Computed values

r2SCAN gives RhNiCeSi<sub>2</sub> (P4/nmm, tetragonal) a net spin moment of 0.0 μB/atom. r2SCAN+U predicts that PuLuO<sub>4</sub> (P4/mmm, tetragonal) has an energy above hull (E<sub>hull</sub>) of 1 meV/atom and a ρ of 10.98 g/cm3. r2SCAN+rVV10 gives Sb<sub>2</sub>Se (C2/m, monoclinic) a Re(ε) at 633 nm of -12 and an imaginary dielectric function ε<sub>2</sub>(633 nm) of 28. r2SCAN+rVV10 predicts that AgHI (C2/m) has a distance between nearest hydrogen atoms of 0.74 angstrom and a first-neighbor distance r(Ag–I) of 2.86 angstrom. r2SCAN+rVV10 gives Fe(110) deposited on Ta-ended ε-Fe2N-type Ta<sub>2</sub>N(10−11) (remark: this method failed its lab check) an interfacial cleavage energy of 4.27 J/m2, a work of adhesion W<sub>ad</sub> (at most 2γ_metal) of 4.27 J/m2 and a contact angle of 60 deg. r2SCAN+rVV10 with HSE06 band edges gives the cubic ZnSe(110)/trigonal CaMg<sub>2</sub>Sb<sub>2</sub>(0001) heterojunction a valence band offset (ZnSe relative to CaMg<sub>2</sub>Sb<sub>2</sub>) of -1.25 eV and a conduction band offset (ZnSe relative to CaMg<sub>2</sub>Sb<sub>2</sub>) of -0.0854 eV. r2SCAN predicts that Ti2TaB (Cmcm) has a calculated band-gap energy (incl. SOC) of 0.00 eV. r2SCAN gives AlZr<sub>5</sub>Sb<sub>3</sub> (P6<sub>3</sub>/mcm, hexagonal) an Im ε<sub>inter</sub> at ħω = 0.5 eV of 60, an Im ε<sub>inter</sub> at ħω = 0.75 eV of 49, an Im ε<sub>inter</sub> at ħω = 1 eV of 44, an Im ε<sub>inter</sub> at ħω = 1.25 eV of 34, an Im ε<sub>inter</sub> at ħω = 1.5 eV of 31 and an Im ε<sub>inter</sub> at ħω = 2 eV of 20. r2SCAN+rVV10 gives melt-quenched amorphous Si<sub>0.8</sub>B<sub>0.2</sub>O<sub>0.44</sub>N<sub>0.97</sub> (remark: a learned potential made the glass) a mass density of 2.785 g/cm3, a Young's modulus of 190.481 GPa, an average cation CN of 3.810, an average bond distance of 1.672 angstrom and a formation energy per atom (E<sub>form</sub>) of -1.518 eV atom⁻¹. PBEsol predicts that CsAg2IBrCl (Pmmn, no. 59) (2/2 SL) has a ΔH<sub>f</sub> of -0.9 eV atom⁻¹. r2SCAN+rVV10 predicts that the hexagonal C(0001)/monoclinic Y<sub>2</sub>SiO<sub>5</sub>(20-1) interface has a shortest interatomic distance across the interface of 2.68 angstrom and an interface dipole potential of -0.50 eV. r2SCAN+U+rVV10 gives Rb4LiMn3Br12 (Im-3m, no. 229) a site-resolved magnetic moment (Mn) of 4.39 μB.